First-principles data

calcium lanthanum oxide CaLa2O4 (Fd-3m, cubic) | MACE-MPA-0+D3(BJ) (machine-learned potential) | unit cell volume: 1037 Å³ | number of formula units Z: 8
Ni7Ge2Si2 (P3m1) | PET-OMat-S (machine-learned potential) | unit cell volume (Z = 1): 132.2 Å³ | volume per atom: 12.02 Å³
TiTaCoAl5 (P4/mmm) | PBE | unit cell volume: 121.7 Å³ | number of formula units Z: 1
chromatite (calcium chromate) | r²SCAN+rVV10 | unit cell volume (24 atoms): 321.6 Å³
Co-Pt-Pd-Ni compound Co4PtPd2Ni3 (P4mm, tetragonal) | EAM (force field) | unit cell volume: 122.1 Å³ | number of atoms in the cell: 10
rubidium silver vanadium bromide RbAg2VBr8 (P-1, triclinic) | r²SCAN+rVV10 | unit cell volume (Z = 1): 341.3 Å³
niobium cobalt nickel silicide Nb2CoNi2Si4 (P3m1, trigonal) | PBEsol | unit cell volume (9 atoms): 128.9 Å³ | volume per atom: 14.33 Å³
Ba-Ir-In compound Ba2Ir4In13 (Cmc2_1, orthorhombic) | r²SCAN | unit cell volume: 1812 Å³ | number of formula units Z: 4
silver copper bismuth selenide AgCu2BiSe4 (I-42m, tetragonal) | HSE06 | unit cell volume (Z = 2): 402.4 Å³ | volume per atom: 25.15 Å³
Sc2TeSe2 (Immm, orthorhombic) | r²SCAN+rVV10 | unit cell volume (10 atoms): 265.5 Å³
aluminum gallium arsenide Al2GaAs3 (Imm2, orthorhombic) | r²SCAN | unit cell volume: 274.0 Å³ | number of atoms in the cell: 12
Mg-La-Sn compound MgLaSn (I4/mmm, tetragonal) | SevenNet-0 (machine-learned potential) | unit cell volume (Z = 4): 348.5 Å³